First-principles data

Within r²SCAN+D4, Y4As3 (space group I-43d) is found to have a volume of the unit cell of 657.7 Å³, a number of formula units Z of 4 and a volume per atom of 23.49 Å³.

Within HSE06, Na2YCuSe3 (space group P21/m) is found to have a volume of the unit cell of 640.9 Å³ and a number of atoms in the cell of 28.

Al2AsSb (space group R3m) was studied in PBEsol, where its volume of the unit cell (hexagonal axes) equals 312.5 Å³, its number of formula units Z equals 3 and its volume per atom equals 26.04 Å³.

Within r2SCAN, tetragonal strontium titanate (space group I4/mcm) is found to have a volume of the unit cell of 239.6 Å³, a number of atoms in the cell of 20 and a volume per atom of 11.98 Å³.

Within r2SCAN, Gd2Hf2O7 (space group Pmm2) is found to have a volume of the unit cell (Z = 4) of 581.7 Å³.

Within r2SCAN, IrRaF6 (space group R-3m) is found to have a volume of the unit cell (hexagonal axes) of 373.4 Å³ and a number of atoms in the cell of 24.

Within r²SCAN+rVV10, NiPd2 (space group P-3m1) is found to have a volume of the unit cell of 40.92 Å³, a number of formula units Z of 1 and a volume per atom of 13.64 Å³.

Al3Co3TaTi (space group R-3m) was studied in PBEsol, where its volume of the unit cell (hexagonal axes, 24 atoms) equals 315.9 Å³.

Within r2SCAN, BaCs3F5 (space group I4/mcm) is found to have a volume of the unit cell (36 atoms) of 916.6 Å³.

Within PET-OMat-S (machine-learned potential), In5Au3Cu3Pd (space group P3m1) is found to have a volume of the unit cell of 245.3 Å³ and a number of atoms in the cell of 12.

Sr2Pd6ZnB (space group R-3m) was studied in r2SCAN, where its volume of the unit cell (hexagonal axes, 30 atoms) equals 555.3 Å³ and its volume per atom equals 18.51 Å³.

Al6CuPt2NiCo2 (space group Pmm2) was studied in MACE-MPA-0 (machine-learned potential), where its volume of the unit cell (12 atoms) equals 155.4 Å³ and its volume per atom equals 12.95 Å³.

Within MACE-MPA-0 (machine-learned potential), Zn2CoY3 (space group P4/mmm) is found to have a volume of the unit cell of 129.1 Å³ and a number of atoms in the cell of 6.

TlI (space group Fm-3m) was studied in r²SCAN+rVV10, where its volume of the unit cell (8 atoms) equals 336.1 Å³.

Within r2SCAN, TaFe7O12 (space group P1) is found to have a volume of the unit cell (20 atoms) of 207.6 Å³ and a volume per atom of 10.38 Å³.

Ta2Se3 (space group P2_1/m) was studied in MACE-MPA-0 (machine-learned potential), where its volume of the unit cell equals 205.9 Å³, its number of atoms in the cell equals 10 and its volume per atom equals 20.59 Å³.